Calculated properties

formula  symmetry  case  theory  remark  result
AmCl3·6H2O  P2/c  -  r²SCAN+rVV10  -  energy above the convex hull 0.0 meV/atom; cohesive energy (E<sub>coh</sub>) 3.69 eV atom⁻¹; mass density 3.12 g cm⁻³; formation energy with SOC -1.343 eV atom⁻¹
rhombohedral CSbTi<sub>2</sub>  R-3m  neutral Ti vacancy, 28-atom supercell, referenced to the pure elements  GGA-PBEsol  -  defect formation energy 3.29 eV
tetragonal TcW  P4<sub>2</sub>/mmc  -  r²SCAN  -  total magnetic moment per atom 0.00 μB/atom
Ba10(PO4)6S  P-3  -  r²SCAN  -  optical dielectric constant 2.98; lattice contribution to the static dielectric constant 8.67; refractive index (RI) 1.73; birefringence magnitude 0.009; normal-incidence reflectivity from ε<sub>∞</sub> 0.071; electronic polarizability 66.4 Å³ per formula unit
monoclinic B<sub>32</sub>Lu<sub>7</sub>OsRe<sub>2</sub>ThV<sub>5</sub>  Pm  -  r²SCAN  -  shear modulus G 209 GPa; E 479 GPa
tetragonal Ca<sub>5</sub>GaPd<sub>2</sub>  I4/mcm  -  r²SCAN  -  compression modulus 39 GPa
orthorhombic As<sub>2</sub>Ba<sub>4</sub>O  Cmce  -  r²SCAN+rVV10  -  B/G 1.99; longitudinal wave velocity 3.70 km/s; sound velocity v<sub>T</sub> (shear mode) 2.03 km/s; Debye-averaged speed of sound 2.26 km/s; characteristic Debye temperature Θ 211 K; amorphous limit of the lattice thermal conductivity 0.42 W/mK
cubic CoHfIrZn  F-43m  -  r²SCAN  -  Hf 5d orbital occupancy per atom 3.3; centre of gravity of the occupied Hf 5d states with respect to the Fermi energy -2.87 eV; Co 3d orbital occupancy per atom 7.9; centre of gravity of the occupied Co 3d states with respect to the Fermi energy -1.73 eV; Ir 5d orbital occupancy per atom 8.2; centre of gravity of the occupied Ir 5d states with respect to the Fermi energy -2.90 eV
hexagonal AlCuDy  P-62m  -  r²SCAN  -  shear modulus G 47 GPa; E 120 GPa
orthorhombic Ba<sub>4</sub>MnO<sub>8</sub>Ta(111) slab  Cmmm  terminated by O over 2 Ba  r²SCAN+U  -  shift of the outer O atoms toward the vacuum, relative to the slab midplane -0.04 Å
rhombohedral BaCa<sub>2</sub>CdInZn<sub>2</sub>  R3m  -  GGA-PBEsol  -  density of electronic states g(E) within roughly 0.2 eV on either side of the Fermi level 0.714 states/eV per atom; polycrystalline shear modulus in the Voigt-Reuss-Hill approximation 15.61 GPa; Hill Young's modulus E<sub>H</sub> 40.07 GPa; single-crystal elastic constant C11 67.04 GPa; single-crystal elastic constant C12 28.37 GPa; single-crystal elastic constant C13 19.70 GPa
clinopyroxene CaFeGe<sub>2</sub>O<sub>6</sub>  -  -  r²SCAN+U  -  splitting between the top valence band and the next same-spin band 0.03 eV
Pr3SbO7  Cmcm  (001) surface, ending in Pr2O3 over 2 O, from the bulk band edges  r²SCAN  4f levels left out  surface ionization potential (IP) 4.46 eV
a-Se-Sb-Sn (17 at.% Sb and 5 at.% Sn, balance Se)  -  -  r²SCAN+rVV10  a learned potential made the glass  ρ 4.79 g cm⁻³
TlFe(PO4)2  C2/m  -  r²SCAN+U  -  magnitude of the spin contribution to the iron magnetic moment in the presence of SOC 4.00 Bohr magnetons
orthorhombic GeNiV  Pnma  double counting: fixed, bands: r2scan, kelvin: 600  r²SCAN+DMFT at 600 K with a fixed double counting  -  magnetic-ion character at the poorer band edge in DMFT, set to 0 if gapless or if a wide band determines the gap 0.00 %
In<sub>2</sub>Te<sub>5</sub>(I)  Cc  600 K  r²SCAN+rVV10  -  cubic anharmonic force as a percentage of the harmonic force at classical thermal displacements 29; Γ<sub>4ph</sub> as a percentage of Γ<sub>total</sub> for heat-carrying phonons 19; wave-like tunneling share of κ<sub>L</sub> in percent 14
rhombohedral ordered SrSe<sub>0.75</sub>S<sub>0.25</sub>  R-3m  -  r²SCAN+rVV10  -  cell volume per atom 29.6 Å^3/atom
La8Mg2P3S6  R-3m  -  r²SCAN+rVV10  -  compression modulus 83 GPa
Tl2CoCr2Se6  C2/m  -  r²SCAN  -  principal component of the electric field gradient at the chromium site 1.20 ×10²¹ V/m²; Cr quadrupolar asymmetry parameter η<sub>Q</sub> 0.27; magnitude of the Cr quadrupole coupling constant 4.37 MHz; position of the highest-frequency peak in the chromium NQR spectrum 2.21 MHz
rhombohedral CrHf<sub>3</sub>S<sub>6</sub>  R-3  -  r²SCAN  -  electronic density of states N(E<sub>F</sub>) with SO coupling 0.27 per eV per atom; cohesive energy per atom with spin-orbit coupling (SOC) 5.53 eV atom⁻¹
monoclinic Ba<sub>2</sub>CaO<sub>6</sub>W  C2/m  -  r²SCAN  -  VB1–VB2 splitting 0.00 eV
LiGdCr2O8  I-4m2  -  r²SCAN  -  nearest-neighbour bond length d(Cr–O) 1.63 Å; nearest-neighbour bond length d(Gd–O) 2.31 Å; nearest-neighbour bond length d(Li–O) 2.32 Å
amorphous silicon potassium magnesium oxide (Si<sub>0.55</sub>K<sub>0.23</sub>Mg<sub>0.22</sub>O<sub>1.435</sub>)  -  -  r²SCAN+rVV10  a learned potential made the glass  harmonic specific heat at 500 K 0.950 J g⁻¹ K⁻¹; harmonic specific heat at 600 K 1.00 J g⁻¹ K⁻¹